Simulation summary

formula & method & remark & result \\
\hline
AlAs(110)/ZnSiAs₂(110), lattice match 3 & r²SCAN+rVV10 & this method missed its lab check & hole barrier from AlAs into ZnSiAs₂ -0.32 eV; electron barrier from ZnSiAs₂ into AlAs 0.03 eV \\
Pn-3m Ag2O(110) on P212121 Ag2SiO3(001) & r²SCAN+rVV10 with HSE06 band edges & - & hole barrier from Ag₂O into Ag₂SiO₃ 0.79 eV; electron barrier from Ag₂SiO₃ into Ag₂O -0.20 eV \\
Gd₂O₃(110)/Sb₂S₃(100) & r²SCAN+rVV10 with HSE06 band edges & 4f levels left out & hole barrier from Gd₂O₃ into Sb₂S₃ -1.52 eV; electron barrier from Sb₂S₃ into Gd₂O₃ 2.09 eV \\
Sr₃Sn₂O₇(001)/ScAl₃N₄(010) [wurtzite (11-20)] & r²SCAN+rVV10 with HSE06 band edges & - & hole barrier from Sr₃Sn₂O₇ into ScAl₃N₄ -1.55 eV; electron barrier from ScAl₃N₄ into Sr₃Sn₂O₇ -2.46 eV \\